Calculated properties

Formula	Space group	Method	Result
Tc<sub>2</sub>SeS<sub>3</sub>	P-1	r²SCAN+rVV10 shifted to the HSE06 gap	refractive index at 589 nm (nearly perpendicular to the ab plane) 3.34; refractive index at 589 nm (at 54° from a) 5.03; refractive index at 589 nm (at 25° from b) 5.45
CaY4AgAlBi	Ima2	r²SCAN	shear modulus 29 GPa; Young's modulus 75 GPa
Tl3IBrF	P21/m	r²SCAN+rVV10	energy above hull 11 meV/atom; cohesive energy 2.99 eV/atom; density 7.50 g/cm³; formation energy with spin-orbit coupling -1.094 eV/atom
Cs2MgZn3F12	R-3m	HSE	sizes of the largest moments within atomic spheres (Zn) 0.20 μB; sizes of the largest moments within atomic spheres (F) 0.14 μB